First-principles data

When a-Ag$_{25}$Sb$_{25}$Te$_{50}$ is calculated with r2SCAN+rVV10 (remark: a learned potential made the glass; this method failed its lab check; its conductivities tend to be low), the Allen-Feldman thermal conductivity (100 K) is 0.164 W/(m K), the Allen-Feldman thermal conductivity (150 K) is 0.171 W/(m K), the Allen-Feldman thermal conductivity (200 K) is 0.174 W/(m K), the Allen-Feldman thermal conductivity (250 K) is 0.175 W/(m K), the Allen-Feldman thermal conductivity (400 K) is 0.177 W/(m K) and the Allen-Feldman thermal conductivity (500 K) is 0.177 W/(m K).

We ran r2SCAN meta-GGA on Sn$_2$Pd$_9$Mg (P4/mmm) and found that its mean Bader charge (Mg) is 1.62 e, its mean Bader charge (Pd) is -0.38 e and its mean Bader charge (Sn) is 0.89 e.

When CsLiMgS2 (C2/m) is calculated with r2SCAN+rVV10, the formation energy is -1.60 eV/atom.

When CoScB$_2$O$_6$ (R$\bar{3}$) is calculated with r2SCAN meta-GGA, the density is 4.14 g/cm³, the energy above competing phases is 41 meV/atom and the cohesive energy is 6.39 eV/atom.

When MgPdAu6 (I4/mmm) is calculated with r2SCAN meta-GGA, the reflectance at 589 nm is 61.16 %, the extinction coefficient at 589 nm is 3.153 and the extinction coefficient at 193 nm is 1.502.

When half-Heusler BiCuMg is calculated with r2SCAN meta-GGA, the electron phonon coupling lambda is 0.17, the three lowest branches share of lambda is 66 %, the superconducting temperature is 0.00 K, the superconducting temperature anisotropic is 0.00 K, the Sommerfeld coefficient with phonon enhancement is 1.2 mJ/(K² mol of formula units) and the states of both spins at Fermi level is 0.15 per eV per atom.

We ran r2SCAN meta-GGA on GeVS$_2$ (P6$_3$/mmc) and found that its bulk modulus is 83 GPa.

We ran PET-OMAD-S (machine-learned potential) on Pt2Cu5Ni (I4/mmm) (+2% biaxial strain in the (100) plane) and found that its energy relative to the unstrained cell is 9.132 meV/atom and its mean in-plane stress, positive in tension is 5.868 GPa.